| crystal | symmetry | system | method | average volume per atom [Å³ per atom] |
|---|---|---|---|---|
| orthorhombic In3 La2 Pd1 | Pmm2, No. 25 | - | r²SCAN | 27 |
| β1-Cu3Al | Fm-3m, No. 225 | -0.75% (110) biaxial strain | PBEsol | 12 |
| Sc4PSe3 | I4/mmm | - | PBEsol | 19 |
| MgZrPdIn | F-43m | - | vdW-DF-cx | 19 |